Calculated properties

## MgPd3Au4 in C222
r²SCAN results
mean Bader effective charge QB of Mg: 1.64 e
mean Bader effective charge QB of Pd: -0.17 e
mean Bader effective charge QB of Au: -0.28 e

## Y4Al in I4/m
r²SCAN results
ΔEf: -0.17 eV per atom